Simulation summary

| crystal | symmetry | system | theory | remark | result |
|---|---|---|---|---|---|
| Ag2TeS3 | Cc | - | r2SCAN + SOC | - | intrinsic thermopower at 900 K with a scattering rate proportional to the density of states -686 μV K⁻¹ |
| a-In–Sb–Te (8 at.% In, 57 at.% Sb and 35 at.% Te) | - | - | r2SCAN with HSE06's shift | a learned potential made the glass; this method failed a lab check: Tauc gap, between like materials | theoretical Tauc-plot optical bandgap 0.251 eV |
| Ti6AgGe | P-6m2 | - | PET-OMat-S (machine-learned potential) | - | compression modulus 117 GPa |
| AuAsF6 | Fm-3m | - | HSE06 hybrid DFT | - | theoretical lowest direct band-gap energy E_dir 2.185 eV |
| colquiriite-type LiCaGaF6 | - | - | r2SCAN + SOC | - | SOC-induced valence-band spin splitting 0.00 meV; valence-band spin-splitting strength α_v 0.00 eV Å; conduction-band spin splitting 0.00 meV; coefficient α of the linear-in-k spin splitting in the conduction band 0.00 eV Å |
| In2VO5(100) surface | Pna21 | top layer O, then In, O, O and InV | r2SCAN+U | - | O surface-atom displacement along the outward normal, referenced to the slab center 0.03 Å |
| Zn(N3)2 | P21/c | - | r2SCAN+rVV10 | - | energy spacing of the two uppermost valence bands 0.00 eV |
| Sr2PtNi3 | R-3m | - | HSE06 hybrid DFT | - | average DOS within approximately ±0.2 eV of the Fermi level 0.351 states/eV per atom; G_H 37.30 GPa; Young's modulus (Voigt–Reuss–Hill average) 98.28 GPa; elastic tensor component C11 138.1 GPa; elastic tensor component C12 60.16 GPa; elastic tensor component C13 65.68 GPa |
| BaBi2B4O10 | P21/c | La(Ba) | r2SCAN with HSE06 band edges | further charges may be stable | no. of unpaired e⁻ (charge +1) 0.00; no. of unpaired e⁻ (charge 0) 1 |
| Rb2Mg2BiAs | P4mm | - | r2SCAN+rVV10 | - | m_h (∥ ab) 0.39 m0; hole effective mass along [001] 6.5 m0 |
| MgNbFe4 | F-43m | - | r2SCAN meta-GGA | - | n(Nb 4d) per atom summed over filled states 4.5; mean energy of the filled niobium 4d states measured from the Fermi level -2.44 eV; n(Fe 3d) per atom summed over filled states 6.8; mean energy of the filled iron 3d states measured from the Fermi level -2.38 eV |
| In0.6875Al0.25Ga0.0625P–InAsP (87.5% P) heterointerface on a (001) InP substrate | - | - | HSE06 + SOC | - | E_c(InAs0.125P0.875) - E_c(In0.6875Al0.25Ga0.0625P) -0.379 eV; E_v(In0.6875Al0.25Ga0.0625P) - E_v(InAs0.125P0.875) -0.126 eV; theoretical bandgap of In0.6875Al0.25Ga0.0625P 1.739 eV; theoretical bandgap of InAs0.125P0.875 1.234 eV |